Computed values

Task: estimate the PBEsol result for Rh4CoPtAl6 intermetallic in P4/mmm.
Answer: unit cell volume (Z = 1) 156.5 Å³

Q: What does LDA give for the lithium barium magnesium silicide Li2BaMg2Si2 in R-3m?
A: The unit cell volume (hexagonal axes) is 446.7 Å³ and the number of formula units Z is 3.

Q: What does rigid-ion Morse (force field) give for ZrSi2O6 in C222?
A: The unit cell volume (Z = 2) is 319.3 Å³.

Q: What does PBEsol give for GaAlBAs3 in Pm?
A: The unit cell volume (12 atoms) is 233.2 Å³.